## In5N3As2 (space group R-3m)
r²SCAN results
lattice constant a: 3.509 Å
lattice constant c: 46.36 Å
density: 7.717 g/cm³
mean distance to the nearest neighbour: 2.500 Å
shortest distance between two atoms: 2.386 Å

## Ba4LiAg3P4 (space group Imm2)
AM05 results
remark: doubtful: it includes the strain energy of another functional's geometry
energy of mixing from BaAgP and BaLiP in the P63/mmc structure: -0.262 meV/atom

## Na3Ta3WN8 (space group R-3m)
r²SCAN results
nearest neighbours (W–N): 2.04 Å
nearest neighbours (Ta–N): 2.09 Å
nearest neighbours (Na–N): 2.51 Å

## AuAsSe (space group Pca21), electrons
HSE06 + SOC results
highest power factor over relaxation time (300 K): 5.4 ×10¹⁰ W/(m K² s)
highest power factor over relaxation time (600 K): 14 ×10¹⁰ W/(m K² s)
highest power factor over relaxation time (900 K): 29 ×10¹⁰ W/(m K² s)

## Zr4TaAl3 (space group I4/mcm)
r²SCAN results
calculated band gap: 0.00 eV

## RuCuBi2O6 (space group R3)
SevenNet-l3i5 (machine-learned potential) results
remark: not the ground state
shear modulus (Hill average): 22.03 GPa
Young's modulus (Hill average): 55.75 GPa
elastic constant C11: 128.6 GPa
elastic constant C12: 91.96 GPa
elastic constant C13: 13.00 GPa
elastic constant C33: 22.66 GPa

## RbBS3 (space group P21/c), point defect H_{i}
r2SCAN with HSE06 band edges results
unpaired electrons (charge +1): 0.00
unpaired electrons (charge 0): 1
unpaired electrons (charge -1): 0.00

## TaW2Si6 (space group C222)
r²SCAN results
unscreened plasma energy of free electrons: 2.97 eV
least unscreened plasma energy over polarisations: 2.21 eV
sunlight absorbed by an opaque piece: 51 %
daylight through a 10 nm film: 16 %
width of hyperbolic range: 0.05 eV
mean interband ε2 from 800 to 2500 nm: 12

## WC-type niobium nitride, [11-20]–[1-100] shear strain: +4.5%
r²SCAN results
lowest optical phonon at the zone centre (negative if imaginary): 512.5 cm⁻¹

## CaMg2N2 (0001)/LaSb5O12 (10-11) stack
r2SCAN+rVV10 results
work of separation: 1.82 J/m²
shortest distance across: 1.94 Å
interface dipole: -2.10 eV

## amorphous Ge17S83
r2SCAN+rVV10 results
remark: a learned potential made the glass
harmonic heat capacity (100 K): 0.323 J/(g K)
harmonic heat capacity (150 K): 0.423 J/(g K)
harmonic heat capacity (200 K): 0.489 J/(g K)
harmonic heat capacity (250 K): 0.532 J/(g K)
harmonic heat capacity (300 K): 0.560 J/(g K)
harmonic heat capacity (400 K): 0.592 J/(g K)

## Ra3Y2Cu2PtO10 (space group C2/m)
r2SCAN+U results
sizes of spin moments (with spin-orbit coupling, Cu): 0.63 μB

## aluminum tantalate(010) (space group C2/m), top layer AlTaO4, then AlTaO4, from the bulk band edges
r²SCAN results
surface electron affinity: 2.64 eV

## film of CaO (100) on CdAs2 (100)
r2SCAN+rVV10 with HSE06 band edges results
valence offset (film less substrate): -2.23 eV
conduction offset (film less substrate): 2.18 eV

## Zr2WS6 (space group C2/m)
rVV10 results
lowest optical phonon at the zone centre (negative if imaginary): 65.90 cm⁻¹

## LiMn2N3 (space group Cmc21)
r²SCAN results
formation energy: -0.43 eV/atom